When SrMgVF6 (C2/c) is calculated with r2SCAN+U, the largest atomic magnetic moment is 2.20 μB, the volume magnetization μ_0M is 0.00 T and the energy change from FM to the most stable non-FM ordering is -14.5 meV per magnetic atom.
We ran DFT-r2SCAN on a titanium atom occupying a hafnium site in a-Al25Hf12.5O62.5 (at.%) (average over sites) (remark: the same calculation in HSE06 failed its lab check; a learned potential made the glass) and found that its ε(1+/0) − E_v is 0.27 eV, its ε(0/1-) − E_v is 3.18 eV and its ε(1-/2-) − E_v is 4.38 eV.
We ran r2SCAN+rVV10 on intermetallic SrIn3Bi3 (P21/m, #11) and found that its electric field gradient (EFG) V_zz at strontium nuclei is -1.80 ×10²¹ V/m², its (V_xx − V_yy)/V_zz at the Sr site is 0.84, its magnitude of the Sr quadrupole coupling constant is 13.3 MHz and its highest nuclear quadrupole resonance frequency of strontium is 2.08 MHz.
When a sulfur atom occupying a fluorine lattice site in ErMoO4F (P21/c, #14) (at the defect's most favorable μ limit) is calculated with r2SCAN with HSE06 band edges (remark: further charges may be stable), the formation energy in the +3 charge state with the Fermi level at the valence band maximum is -5.21 eV, the formation energy in the +2 charge state with the Fermi level at the valence band maximum is -2.81 eV, the formation energy in the +1 charge state with the Fermi level at the valence band maximum is -0.51 eV, the formation energy in the 0 charge state with the Fermi level at the valence band maximum is 2.62 eV and the formation energy in the -1 charge state with the Fermi level at the valence band maximum is 5.75 eV.
We ran r2SCAN+rVV10 and r2SCAN on BaCuAsS4 (I-4, #82) and found that its mean energy of the longitudinal polar phonons is 19 meV.
When the holmium titanium germanide HoTiGe (P4/nmm, #129) is calculated with DFT-r2SCAN, the imaginary part of the interband dielectric function at 3 eV is 12 and the imaginary part of the interband dielectric function at 5 eV is 8.0.
We ran r2SCAN with HSE06 band edges on N on S's site in MgZn4S5 (P3m1) (site 1a at 0 0 0.13, in the growth that favours it most) (remark: further charges may be stable) and found that its E_form (E_F at midgap) is 1.63 eV.
We ran DFT-HSE06 on NbZr4TiN6 (P4mm) and found that its density of states within about 0.4 eV of the Fermi energy is 0.305 states/eV per atom.